| Crystal | Space group | System | Method | Remark | Result |
|---|---|---|---|---|---|
| Al11O15N | P1, #1 | - | r²SCAN | - | electron-phonon contribution to the band gap temperature coefficient at room temperature (fixed lattice) -0.64 meV/K; band gap ZPR at fixed lattice parameters -844 meV; explicit electron-phonon contribution to the Eg shift at room temperature (zero-point plus thermal) -927 meV |
| Y6NiGe2 | P-62m, #189 | - | r²SCAN | - | magnetization 0.15 T; DOS spin polarization at EF 84 % |
| Th(NO3)2(OH)2·2H2O | C2/c, #15 | conduction electrons | HSE06 with spin–orbit coupling | The electrons are so heavy that they may hop rather than move in bands, which the calculation assumes | maximum S²σ/τ at room temperature 6.3 ×10¹⁰ W/(m K² s); maximum S²σ/τ at 600 K 8.0 ×10¹⁰ W/(m K² s); maximum S²σ/τ at 900 K 8.2 ×10¹⁰ W/(m K² s) |
| YAlTeO6 | P-31c | Al on Te's site | r2SCAN with HSE06 band edges | further charges may be stable | spectral width of the emission at room temperature (e⁻ capture, initial q = -2) 0.75 eV |